Computed values

## Ca3Mg2Fe(CO3)6 [P-1], at 600 K
r2SCAN+U results
cubic forces at classical thermal displacements percent of harmonic: 18
four phonon percent of heat carrying phonons scattering: 25

## Ti2AlB6 [P6/mmm]
r²SCAN results
shear modulus: 191 GPa
Young's modulus: 451 GPa
Poisson ratio: 0.18
density: 4.07 g/cm³
hydrostatic bulk modulus: 230 GPa
universal anisotropy index: 1.1

## CaZn10Ga2 [Fmmm]
r²SCAN results
states at the Fermi level: 0.22 per eV per atom

## RhPdP [F-43m]
r²SCAN results
absorption of a small sphere in water (400 to 700 nm): 21 μm²/μm³
absorption of a small sphere in water (700 to 1350 nm): 6.4 μm²/μm³